In experiments on ScB2 (P6/mmm), the resistivity is 55 μΩ cm. According to DFT (PBEsol), AlB2-type scandium diboride (P6/mmm, hexagonal) has a phonon contribution to the basal-plane electrical resistivity at room temperature of 7.240 μΩ-cm, an electron-phonon coupling strength λ of 0.296 and a 300 K electron mean free path of 14.20 nm. According to DFT-LDA, InNiCoSb (Pmma, orthorhombic) (+3% biaxial strain in the (100) plane, other dimensions held) has a net magnetization of 0.15 μ_B/atom. At the r2SCAN meta-GGA level, Ga$_2$PdMg$_4$ (Cmmm, orthorhombic) shows a PDOS(E$_F$) of palladium 4d orbitals per eV per atom of Pd of 0.17, a PDOS(E$_F$) of gallium 4s orbitals per eV per atom of Ga of 0.084 and a PDOS(E$_F$) of gallium 4p orbitals per eV per atom of Ga of 0.44. According to r2SCAN meta-GGA, RhCaN (P4/mmm, tetragonal) has a ħω_p of 5.89 eV, an rms Fermi velocity ⟨v_F²⟩^(1/2) of 7.45 ×10⁵ m/s, a ρ·λ of 10.8 ×10⁻¹⁶ Ω m², a lowest free-carrier plasma energy of 2.53 eV, a ħω_p (max) of 9.56 eV and a product of bulk resistivity and mean free path (ρ$_{0λ}$) along the optimal axis of 4.24 ×10⁻¹⁶ Ω m². According to vdW-DF3-opt2, GaGe5 (P-3m1) has a volume per atom of 19.2 Å³/atom. At the r²SCAN on a learned potential's paths level, C migration by the vacancy mechanism in tetragonal CeC2 (I4/mmm) (path: the easiest) shows a migration energy ΔE$_m$ of 2.29 eV. At the r2SCAN meta-GGA level, calcite-type iron borate shows a ΔE$_f$ of -2.12 eV per atom. According to r²SCAN with spin–orbit coupling, lithium iron(III) oxide (Pna2$_1$, orthorhombic) has a MAE density of 0.053 MJ/m³ and an E$_{MAE}$ of 0.015 meV per magnetic atom. At the r2SCAN meta-GGA level, Pt$_2$Fe (I4/mmm, tetragonal) shows an E$_p$,mid/E$_p$,max of the three principal plasma energies of 1, a solar absorption efficiency of a flat surface of 30 %, a T$_{vis}$ (daylight, 10 nm thick film) of 17 %, a Q$_{LSP}$ (−ε′/ε″) at 800 nm of 0.209, a reflectivity R(λ = 800 nm) of 69 % and a variation of reflectance R with polarisation at 800 nm of 10 points. At the r2SCAN meta-GGA level, HfMgBi$_2$O$_6$ (R3, rhombohedral) shows an elastic tensor component C$_{11}$ of 183 GPa, an elastic tensor component C$_{12}$ of 93.1 GPa, an elastic tensor component C$_{13}$ of 32.2 GPa, an elastic tensor component C$_{33}$ of 133 GPa, an elastic tensor component C$_{44}$ of 35.7 GPa and an elastic tensor component C$_{14}$ of 24.1 GPa. According to PET-OMat-S (machine-learned potential), ordered In$_{0.5}$Ga$_{0.5}$P$_{0.5}$Sb$_{0.5}$ (Pm, monoclinic) has a volume per atom of 28.1 Å³/atom. At the r²SCAN+rVV10 level, a tetragonal Fe$_2$B (101)/trigonal La$_2$O$_2$Se (01$\bar{1}$1) junction (remark: this method failed a lab check: work of separation) shows an ideal work of separation of 1.70 J/m^2.